Computed values

| formula | space group | theory | result |
|---|---|---|---|
| ZrTi3Ta2Ge4 | Amm2, no. 38 | DFT-PBEsol | cell volume V 325.8 Å³; number of formula units Z 2 |
| CdLaScO4 | I4mm | DFT-PBEsol | cell volume V (Z = 2) 198.7 Å³ |
| Zn2Al2O5 | P6_3/mmc, no. 194 | DFT-PBE | cell volume V (18 atoms) 190.1 Å³ |
| Mg4BC | P3m1, no. 156 | DFT-r2SCAN | cell volume V (6 atoms) 88.24 Å³; volume per atom 14.71 Å³ |